Simulation summary

ZnPdBa (P-6m2)
functional: r²SCAN
bulk elastic modulus: 48 GPa

Sr2CeInS5 (Cmc21)
functional: r²SCAN+rVV10
magnetic moment per atom: 0.1 μB per atom

Ga2CuPd4La (R-3m)
functional: r²SCAN
Vzz at the La nucleus: -13.5 ×10²¹ V/m²
lanthanum electric field gradient (EFG) asymmetry parameter: 0.00
magnitude of CQ(La): 67.1 MHz
highest NQR transition frequency for La: 14.4 MHz
Vzz at the Cu nucleus: 0.33 ×10²¹ V/m²
copper electric field gradient (EFG) asymmetry parameter: 0.00

AgCuF3 (Pnma)
functional: SevenNet-l3i5 (machine-learned potential)
min. optical phonon freq. at Γ (imag. as negative): 39.64 cm-1

Al2GaIn3As6 (P3m1)
functional: MS-B86bl
remark: doubtful: the gap is so narrow that the bands may be inverted
mh* (harmonic average over directions): 0.077 mₑ

Cu2(dobdc) (C8H2Cu2O6)
functional: r²SCAN+rVV10
m* of holes parallel to the (001) plane: 1.6 mₑ
c-axis hole effective mass: 7.6 mₑ

LaZrIn6 (P4/mmm)
functional: r²SCAN
Im ε_inter at ħω = 0.5 eV: 101
Im ε_inter at ħω = 0.75 eV: 41
Im ε_inter at ħω = 1 eV: 22
Im ε_inter at ħω = 1.25 eV: 22
Im ε_inter at ħω = 1.5 eV: 34
Im ε_inter at ħω = 2 eV: 27

ThP2O6F2 (P-3m1)
functional: HSE
computed Eg^dir: 6.88 eV
computed band gap including spin-orbit coupling: 6.88 eV
computed spin-orbit-corrected direct band-gap energy: 6.88 eV